Q: What does r2SCAN give for interstitial F at the Si0.5Ge0.5/Si(110) interface (0.6×10¹⁴ cm⁻²) (remark: the alloy is an ordered stand-in)?
A: The segregation energy (from the interior of Si) is -0.11 eV and the segregation energy (from the interior of Si0.5Ge0.5) is 0.03 eV.

Task: estimate the HSE06 result for Se in place of Ge or Si at the interface of PtSi(110) on Si0.5Ge0.5(111) (1.25×10¹⁴ per cm²) (remark: the reference site may not be converged; an idealized interface; the same calculation in r2SCAN failed its lab check).
Answer: segregation energy (from the interior of Si0.5Ge0.5) -1.87 eV, segregation energy (from the interior of PtSi) -2.60 eV and partition energy (inside PtSi less inside Si0.5Ge0.5) 0.73 eV

Q: What does r2SCAN give for O interstitial at the Sc3Si5(11-20)/Si(001) interface (1.12×10¹⁴ cm⁻²) (remark: another sort of site lies lower; an idealized interface; this method failed its lab check)?
A: The segregation energy (from the interior of Si) is -1.50 eV, the segregation energy (from the interior of Sc3Si5) is -1.02 eV, the partition energy (inside Sc3Si5 less inside Si) is -0.47 eV and the shift of the electron barrier (doped less clean) is -0.01 eV.

Task: estimate the HSE06 result for interfacial carbon impurity on germanium lattice sites, NiGe(212) on Ge(001) (1.55×10¹⁴ cm⁻²) (remark: another sort of site lies lower; the contact is strongly strained; this method puts another site lower; a lone dopant may differ; an idealized interface; the same calculation in r2SCAN failed its lab check).
Answer: segregation energy (from the interior of Ge) -0.12 eV, segregation energy (from the interior of NiGe) -0.94 eV and partition energy (inside NiGe less inside Ge) 0.81 eV

Q: What does HSE06 give for Tl in place of Ge or Si at the interface of Ge on Si(001) (1.69×10¹⁴ per cm²)?
A: The segregation energy (from the interior of Si) is -0.52 eV, the segregation energy (from the interior of Ge) is 0.07 eV and the partition energy (inside Ge less inside Si) is -0.59 eV.

Q: What does HSE06 give for TiC(111)/4H-SiC(0001) interface with interstitial chlorine (3.05×10¹⁴ cm⁻²) (remark: a lone dopant may differ; an idealized interface; the same calculation in r2SCAN failed its lab check on Si and Ge)?
A: The segregation energy (from the interior of 4H-SiC) is -5.75 eV, the segregation energy (from the interior of TiC) is -0.83 eV, the partition energy (inside TiC less inside 4H-SiC) is -4.93 eV and the shift of the electron barrier (doped less clean) is -0.39 eV.

Q: What does HSE06 give for interfacial indium impurity on silicon lattice sites, TiSi(010) on Si(110) (1.59×10¹⁴ cm⁻²) (remark: the contact is strongly strained; the reference site may not be converged; an idealized interface; the same calculation in r2SCAN failed its lab check)?
A: The segregation energy (from the interior of Si) is -1.77 eV, the segregation energy (from the interior of TiSi) is -2.67 eV and the partition energy (inside TiSi less inside Si) is 0.90 eV.

Q: What does r2SCAN give for interfacial aluminum impurity on silicon lattice sites, Ti5Si3(10-11) on Si(001) (1.69×10¹⁴ cm⁻²) (remark: another sort of site lies lower; a nearly equal site gives another shift; the contact is strongly strained; the reference site may not be converged; an idealized interface; this method failed its lab check)?
A: The segregation energy (from the interior of Si) is -1.30 eV, the segregation energy (from the interior of Ti5Si3) is -1.72 eV and the partition energy (inside Ti5Si3 less inside Si) is 0.42 eV.